Simulation summary

HfMnZn2 (Pmm2) | r²SCAN | unit-cell volume (12 atoms) 188.2 Å³
CoAlO₃ (R3̄) | r²SCAN | unit-cell volume (hexagonal axes, 30 atoms) 255.6 Å³